Computed values

With GFN1-xTB (tight binding), we obtain for Ge₂SiC in Pmm2, orthorhombic a unit cell volume of 141.3 Å³ and a number of atoms in the cell of 8.
With PBE+U, we obtain for BaScFe₂O₅ in P4/nmm, tetragonal a cell volume of 231.7 Å³ and a number of formula units Z of 2.